When barium orthosilicate (Ba₂SiO₄) [#11] (biaxially strained by -3.6% in the (100) plane) is calculated with r²SCAN-L (remark: doubtful), the directionally averaged hole effective mass (harmonic mean) is 8.085 mₑ.

When F vacancy in SrAgSF [P4/nmm] is calculated with HSE (remark: The perfect crystal gains by a distortion that a defect or a carrier set off in another calculation, so it is probably unstable at 0 K, and these numbers are for the undistorted form), the (+1/0) donor level above the valence band is 2.30 eV and the (+1/0) donor level below the conduction band is 0.01 eV.

We ran HISS on ScCu3Al2O6 [P-3m1] and found that its calculated direct gap E_g,dir is 4.160 eV.

We ran r²SCAN+rVV10 on a-B₀.₆₃N₀.₃₇:H (27 at.% H, 2.363 g/cc) (remark: a learned potential made the glass; the glass is under strong stress; this method failed its lab check; its conductivities tend to be low) and found that its vibrational thermal conductivity at 100 K in the Allen–Feldman model is 0.417 W m-1 K-1, its vibrational thermal conductivity at 150 K in the Allen–Feldman model is 0.722 W m-1 K-1, its vibrational thermal conductivity at 200 K in the Allen–Feldman model is 1.00 W m-1 K-1, its vibrational thermal conductivity at 250 K in the Allen–Feldman model is 1.24 W m-1 K-1, its vibrational thermal conductivity at 400 K in the Allen–Feldman model is 1.74 W m-1 K-1 and its vibrational thermal conductivity at 500 K in the Allen–Feldman model is 1.94 W m-1 K-1.

We ran r²SCAN on Co₂Fe₆NiY₃ [#166] and found that its calculated bandgap is 0.00 eV.

We ran r²SCAN on Ta₆Ti₂W [#164] and found that its bandwidth of hyperbolic dispersion is 0.00 eV and its mean interband ε″ (800–2500 nm) is 57.

We ran r²SCAN+U on O₃TlU [#221] and found that its average QTAIM charge of Tl is 0.74 e, its average QTAIM charge of U is 2.85 e and its average QTAIM charge of O is -1.20 e.

We ran r²SCAN on AgAs₂Y [#139] and found that its ε_1 at 633 nm is 5.2 and its imaginary dielectric function ε_2(633 nm) is 13.

When Pb₂Ru [#140] (under an applied pressure of 3 GPa) is calculated with r²SCAN, the length of lattice vector a is 6.584 Å, the unit-cell parameter c is 5.873 Å, the crystal density is 13.45 g/cc, the mean NN distance is 2.862 Å, the minimum distance from Ru to its nearest neighbors is 2.862 Å and the maximum first-shell bond length around ruthenium is 2.936 Å.

When holes in F₈O₂SrV₂ [#12] is calculated with r²SCAN+SOC (remark: The holes are so heavy that they may hop rather than move in bands, which the calculation assumes), the thermoelectric power (TEP) at 900 K with doping of 1e+18 per cubic centimetre is 883 μV K⁻¹, the thermoelectric power (TEP) at 900 K with doping of 1e+19 per cubic centimetre is 685 μV K⁻¹, the thermoelectric power (TEP) at 900 K with doping of 1e+20 per cubic centimetre is 486 μV K⁻¹ and the thermoelectric power (TEP) at 900 K with doping of 1e+21 per cubic centimetre is 287 μV K⁻¹.

When Au₄Cu₂Ni [#139] is calculated with SevenNet-0 (machine-learned potential), the bulk modulus B is 127 GPa.

When Hf₂Ir₃Pt₃ [#47] is calculated with r²SCAN, the average QTAIM charge of Hf is 1.94 e, the average QTAIM charge of Ir is -0.61 e and the average QTAIM charge of Pt is -0.69 e.

We ran r²SCAN on AgCsF₄Rb₂ [#63] and found that its volume is 22.6 Å3/atom.

When Ti on the Sn site in a-ZnSnO₃ (⟨…⟩ over sites) is calculated with HSE (remark: this method missed its lab check; a learned potential made the glass; only 2 of 6 sites gave a value), the vertical defect level above E_v, charge state -1 to 0 is 2.53 eV and the vertical transition level (-1 → 0), depth below the conduction band minimum is -0.06 eV.

When CaMgS2O8 [R-3] is calculated with GGA-PBEsol, the volume is 11.1 Å3/atom.

When NiSn₃Sr [#107] is calculated with GGA-PBEsol, the E_form is -0.48 eV/atom.

When Hg2O(NO3) [P21/c] is calculated with r²SCAN+rVV10 and r²SCAN, the wavenumber of the most intense infrared band is 1285 cm⁻¹, the maximum IR mode intensity is 1006 km/mol, the total IR intensity is 3446 km/mol and the maximum polar-mode LO frequency ω_LO is 1417 cm⁻¹.

When a neutral Ga vacancy in InGa4Sb5 [R3m] (site 3a at 0 0 0.6, Ga-rich) is calculated with r²SCAN+rVV10 (remark: ends as Sb on Ga's site beside a vacancy of Sb), the ΔE_f without atomic relaxation is 2.53 eV.

We ran r²SCAN+U on Ca₂CrNb₂O₈ [#2] and found that its average Bader volume per Ca atom is 11.6 Å^3, its average Bader volume per Cr atom is 11.6 Å^3, its average Bader volume per Nb atom is 9.5 Å^3 and its average Bader volume per O atom is 13.8 Å^3.

We ran r²SCAN+rVV10 on Bi(HSeO3)(SeO3) [Cc] and found that its bulk modulus B is 27 GPa.

When GaO₄ScZn [#160] is calculated with r²SCAN, the electronic dielectric constant is 4.04, the ionic dielectric constant is 10.4, the refractive index is 2.01, the birefringence Δn is 0.030, the normal-incidence reflectance below the band gap is 0.113 and the electronic dipole polarizability is 9.48 Å³ per formula unit.

When Al₂As₃Ga [#36] is calculated with GGA-PBEsol, the E_form is -0.39 eV/atom.

When Y2NiRh [Fm-3m] is calculated with r²SCAN, the volume is 19.6 Å3/atom.

When Li₆MoN₄ [#137] (temp. 300 K) is calculated with r²SCAN, the a-axis lattice thermal conductivity is 10 W m-1 K-1, the lattice thermal conductivity along the b axis is 10 W m-1 K-1 and the lattice thermal conductivity along [001] is 9.7 W m-1 K-1.